* PtCu$_3$ (100) surface in I4/mmm, tetragonal, t$_{film}$ = 7.4 Å: LDA computed band gap 0.00 eV; vs experiment: bulk PtCu3 (disordered fcc (A1), Fm-3m): band gap = 0 eV (metallic, no gap)
* bromellite (beryllium oxide), uniaxial [11$\bar{2}$0] strain of -1%: WC computed band gap 7.56 eV; vs experiment: unstrained BeO (P63mc): band gap = 10.6 eV